Calculated properties

formula  space group  functional  g(EF) [per eV per atom]
Ce3 La1 N6 Y2  C2/m  r2SCAN  0.54
Sc7 Zr2  P-31m  r2SCAN  1.16
In1 Pb3 Zr5  P6_3/mcm  r2SCAN  0.58
Ga1 Mg1 Zn1 Zr1  Pmmm  r2SCAN  0.35